Calculated properties

With HSE06, we obtain for triclinic MgAs2F12 (space group P-1) a theoretical direct gap E_g^dir of 7.77 eV and a bandgap calculated with spin–orbit coupling (SOC) of 7.74 eV.